According to r2SCAN+SOC, Fe5Pt3 (Cmmm) has a magnetic anisotropy constant of 5.49 MJ/m³, a magnetic anisotropy energy of 0.74 meV per magnetic atom, a magnetic anisotropy field of 7.8 T, a magnetic hardness parameter of 1.49, a bound on the energy product of 620 kJ/m³ and a spin magnetisation of 1.77 T.